{"formula": "Co6MoV", "sg": "P-6m2, no. 187", "xc": "DFT-r2SCAN", "E above hull [meV atom⁻¹]": 92, "cohesive energy of the solid [eV per atom]": 4.78, "density of states at the Fermi level [per eV per atom]": 0.33, "bare electronic specific heat coefficient γ [mJ/(mol K²)]": 6.32, "ρ [g/cc]": 9.42}
{"formula": "Co3RuIr12", "sg": "P4/mmm", "xc": "DFT-r2SCAN", "E above hull [meV atom⁻¹]": 30, "cohesive energy of the solid [eV per atom]": 6.61, "density of states at the Fermi level [per eV per atom]": 0.81, "bare electronic specific heat coefficient γ [mJ/(mol K²)]": 30.4, "ρ [g/cc]": 19.63, "formation energy E_f calculated with spin–orbit coupling (SOC) [eV per atom]": 0.002}
{"formula": "amorphous Ta58Pb31Al11 oxide", "xc": "r2SCAN+rVV10", "remark": "a learned potential made the glass", "S_vib(300 K) [k_B per atom]": 2.81, "zero-point energy [meV atom⁻¹]": 66.3}
{"formula": "Zn4MgLa2Ge3", "sg": "P-4m2, no. 115", "xc": "DFT-r2SCAN", "E above hull [meV atom⁻¹]": 70, "cohesive energy of the solid [eV per atom]": 3.21, "density of states at the Fermi level [per eV per atom]": 0.25, "bare electronic specific heat coefficient γ [mJ/(mol K²)]": 6.0, "ρ [g/cc]": 6.49}
{"formula": "BaNiGe2", "sg": "R-3m", "xc": "DFT-r2SCAN", "E above hull [meV atom⁻¹]": 55, "cohesive energy of the solid [eV per atom]": 4.12, "density of states at the Fermi level [per eV per atom]": 0.39, "bare electronic specific heat coefficient γ [mJ/(mol K²)]": 3.64, "ρ [g/cc]": 6.43}
{"formula": "TlPt5Si", "sg": "P4/mmm, no. 123", "xc": "DFT-r2SCAN", "E above hull [meV atom⁻¹]": 20, "cohesive energy of the solid [eV per atom]": 5.40, "density of states at the Fermi level [per eV per atom]": 0.43, "bare electronic specific heat coefficient γ [mJ/(mol K²)]": 7.07, "ρ [g/cc]": 17.63, "formation energy E_f calculated with spin–orbit coupling (SOC) [eV per atom]": -0.339}
{"formula": "Ti2O(PO4)2", "sg": "C2/m", "xc": "DFT-r2SCAN", "heat capacity C_v at 50 K [J/(mol K)]": 21, "heat capacity C_v at 100 K [J/(mol K)]": 73, "heat capacity C_v at 200 K [J/(mol K)]": 157, "heat capacity C_v at 298 K [J/(mol K)]": 209, "heat capacity C_v at 600 K [J/(mol K)]": 280, "heat capacity C_v at 1000 K [J/(mol K)]": 306}
{"formula": "AuPdNb6", "sg": "Pm-3, no. 200", "xc": "PBEsol+DMFT", "Sommerfeld constant [mJ/(mol K²)]": 36.720}